* tetragonal Zr$_5$MnZn$_4$ (space group P4/mmm): DFT (r2SCAN) orbital-resolved DOS at E$_F$ for Zr 4d (eV⁻¹ per Zr atom) 0.60, orbital-resolved DOS at E$_F$ for Mn 3d (eV⁻¹ per Mn atom) 0.88, orbital-resolved DOS at E$_F$ for Zn 3d (eV⁻¹ per Zn atom) 0.007
* monoclinic MnC₆N₂H₄Br₂ (space group P2₁): r2SCAN+rVV10 and HSE06 maximum polar-mode LO frequency ω$_{LO}$ 3199 cm^-1
* tetragonal CsKIn$_2$Pb$_2$ (space group P4mm), [100]–[001] shear strain: +3.38%: SOGGA strain-induced change in total energy 0.717 meV/atom, shear stress σ$_s$ 0.182 GPa
* hexagonal Bi(BF$_4$)$_3$ (space group P6$_3$/m): DFT (r2SCAN) electric field gradient V$_{zz}$ at Bi -5.34 ×10²¹ V/m², asymmetry parameter of the electric field gradient at Bi 0.00, magnitude of e²qQ/h at the Bi site 54.5 MHz, highest NQR transition frequency for Bi 9.08 MHz, electric field gradient V$_{zz}$ at B -1.15 ×10²¹ V/m², asymmetry parameter of the electric field gradient at B 0.02
* orthorhombic Rb$_2$AgTaS$_4$ (space group Fddd): r2SCAN+rVV10 distance between the nearest tantalum and sulfur atoms 2.29 Å, distance between the nearest silver and sulfur atoms 2.54 Å, distance between the nearest rubidium and sulfur atoms 3.42 Å
* cubic ordered In$_{1.5}$Ga$_{0.5}$O$_3$ (space group Ia-3), without spin polarization: DFT (r2SCAN) ρ 6.91 g/cm3, crystal binding energy relative to isolated atoms 4.56 eV/atom
* beta-yttrium disilicate (110): DFT (r2SCAN) surface energy σ 1.12 J m⁻²
* triclinic copper titanate (space group P-1): DFT (r2SCAN) density of states effective mass for electrons 4.6 m_e, N$_c$ at room temperature 2.5e+20 per cm³, E(next same-spin CB) − E(lowest CB) 0.11 eV, valence-band hole effective mass 2.5 m_e, m$_{dh}$* 4.0 m_e, hole effective density of states (Nv) at room temperature 2e+20 per cm³